At the r2SCAN+rVV10 level, tetragonal NbP(001)/cubic LaNi₂(100) shows a shortest distance across the interface of 2.45 Å and a Φ(NbP) − Φ(LaNi₂) of 0.920 eV.

At the r2SCAN+rVV10 level, I4/mmm WSi2(001) on I-43m Ca4Al6O13(100) shows a shortest distance across the interface of 1.65 Å and an interfacial dipole shift of 0.70 eV.

According to r2SCAN+rVV10, cubic VH₂(111)/rhombohedral MgPSe₃(0001) has a shortest distance across the interface of 2.29 Å and an interfacial dipole shift of -0.39 eV.

At the r2SCAN+rVV10 level, cubic Cu(111)/SiO₂(101) [P4₁2₁2], coincidence cell 2 shows a shortest distance across the interface of 2.01 Å and an interfacial dipole shift of -2.09 eV.

At the r2SCAN+rVV10 level, tetragonal Ti₅Te₄(110)/trigonal Ge₂Sb₂Te₅(0001) shows a shortest distance across the interface of 2.93 Å and an interfacial dipole shift of -0.34 eV.

According to r2SCAN+rVV10, cubic Cu₃TaS₄(110)/cubic BeTe(110) has a shortest distance across the interface of 2.15 Å.

According to r2SCAN+rVV10, P-43m Cu3TaSe4(110) on R-3m Ba3V2O8(01-12) has a shortest distance across the interface of 1.97 Å.

At the r2SCAN+rVV10 level, hexagonal Tm(101̄1)/tetragonal NbP(001) shows a shortest distance across the interface of 2.94 Å.

According to r2SCAN+rVV10, Fm-3m ThSe(100) on P63/mmc InGaO3(11-20) has a shortest distance across the interface of 2.21 Å and an interfacial dipole shift of -0.849 eV.

According to r2SCAN+rVV10, rhombohedral PdCoO₂(011̄5)/tetragonal Ba₄As₂O(001) has a shortest distance across the interface of 2.34 Å and an interfacial dipole shift of 1.16 eV.

At the r2SCAN+rVV10 level, Pm-3m ScPd3(110) on P-4m2 Si3Ge(112) [diamond structure (110)] shows a shortest distance across the interface of 2.28 Å and an interfacial dipole shift of -0.54 eV.

At the r2SCAN+rVV10 level, tetragonal NbPd₃(001)/tetragonal CaZnF₄(001) shows a shortest distance across the interface of 2.02 Å and an interfacial dipole shift of -0.30 eV.

At the r2SCAN+rVV10 level, tetragonal Zn₃P₂(001)/cubic ZnGa₂O₄(100) shows a shortest distance across the interface of 1.88 Å.

According to r2SCAN+rVV10, I4/mmm Pt2Si(112) on I-42d CuGaSe2(110) has a shortest distance across the interface of 2.41 Å and an interfacial dipole shift of 0.69 eV.

At the r2SCAN+rVV10 level, P4/nmm LaCuOSe(100) on Ima2 Sr2In2O5(100) shows a shortest distance across the interface of 2.06 Å and an interfacial dipole shift of 0.433 eV.

According to r2SCAN+rVV10, hexagonal Er(101̄1)/orthorhombic Ba₂ZnAs₂(010) has a shortest distance across the interface of 2.85 Å and an interfacial dipole shift of 1.35 eV.

According to r2SCAN+rVV10, P-43m Cu3VS4(100) on Fm-3m MnSe(100) has a shortest distance across the interface of 2.43 Å.

At the r2SCAN+rVV10 level, cubic HfN(100)/rhombohedral CuInO₂(011̄2) shows a shortest distance across the interface of 2.13 Å and an interfacial dipole shift of -1.53 eV.

According to r2SCAN+rVV10, Pm-3m NbRh3(111) on R-3 ZnPdF6(01-12) has a shortest distance across the interface of 1.87 Å and an interfacial dipole shift of -2.61 eV.

At the r2SCAN+rVV10 level, Imm2 Cu2GeTe3(010) on P-4m2 AlInAs2(100) [zincblende (110)] shows a shortest distance across the interface of 2.34 Å and an interfacial dipole shift of -0.55 eV.

According to r2SCAN+rVV10, Fm-3m LaTe(100) on P63mc AlN(10-10) has a shortest distance across the interface of 2.60 Å and an interfacial dipole shift of -0.51 eV.

According to r2SCAN+rVV10, Cmcm Nb2B3(010) on Pmn21 Cu3PSe4(110) has a shortest distance across the interface of 2.22 Å and an interfacial dipole shift of -0.73 eV.

According to r2SCAN+rVV10, cubic ZrN(100)/tetragonal TaP(001) has a shortest distance across the interface of 2.15 Å and a Φ(ZrN) − Φ(TaP) of -2.37 eV.

According to r2SCAN+rVV10, P42/mnm TaO2(100) on F-43m BAs(110) has a shortest distance across the interface of 1.40 Å and an interfacial dipole shift of 0.440 eV.

According to r2SCAN+rVV10, hexagonal Mg(101̄1)/tetragonal BaTe₂(101) has a shortest distance across the interface of 2.74 Å and an interfacial dipole shift of -0.244 eV.

At the r2SCAN+rVV10 level, cubic CoSi(110)/orthorhombic MoO₃(100) shows a shortest distance across the interface of 1.61 Å and an interfacial dipole shift of -1.34 eV.

At the r2SCAN+rVV10 level, tetragonal Ta₂Si(112)/monoclinic Ta₂O₅(100) shows a shortest distance across the interface of 2.07 Å and an interfacial dipole shift of -0.461 eV.

At the r2SCAN+rVV10 level, tetragonal NbIr(101)/orthorhombic SrCaGe(001) shows a shortest distance across the interface of 2.56 Å and an interfacial dipole shift of 2.00 eV.

At the r2SCAN+rVV10 level, cubic ZrW₂(110)/rhombohedral LaAlO₃(101̄4) shows a shortest distance across the interface of 2.03 Å and an interfacial dipole shift of 0.80 eV.

At the r2SCAN+rVV10 level, cubic PrMg(110)/monoclinic Zn₂V₂O₇(021) shows a shortest distance across the interface of 2.03 Å and an interfacial dipole shift of -2.30 eV.

At the r2SCAN+rVV10 level, cubic Ta(110)/cubic Bi₁₂SiO₂₀(110) shows a shortest distance across the interface of 2.02 Å and an interfacial dipole shift of 0.498 eV.

According to r2SCAN+rVV10, Fm-3m Cu(110) on P-62m NaO(10-10) has a shortest distance across the interface of 1.94 Å and an interfacial dipole shift of 2.38 eV.